Simulation summary

crystal & symmetry & method & result & experimental value \\
\hline
La$_3$YS$_6$ & R$\bar{3}$ & r2SCAN+rVV10 & average vibrational frequency of the lanthanum atoms 111 cm⁻¹; average vibrational frequency of the yttrium atoms 150 cm⁻¹; average vibrational frequency of the sulfur atoms 213 cm⁻¹ & - \\
ZnBeO$_2$ & Pmc2$_1$ & r2SCAN & cell volume per atom 9.1 Å^3/atom & - \\
CuF$_2$ & Pa$\bar{3}$ & PBEsol+DMFT & calculated energy gap 6.21 eV & - \\
SrAl$_{12}$O$_{19}$ & P6$_3$mc & HSE06 & calculated minimum direct band gap 6.54 eV; calculated electronic band gap E$_g$ with SOC included 6.54 eV & SrAl12O19 (magnetoplumbite, P63/mmc): band gap = 7.6 eV (approximate) \\